* Ag6BaF12 (R-3m), (10-11) surface, top layer Ag (out of AgF2), then 2 F (out of AgF2) and 2 F: r2SCAN work function 6.9 eV
* Ta4TiW3 (Pmmm), (010) surface, top layer Ta2W2, then TiTa2W: r2SCAN work function 4.9 eV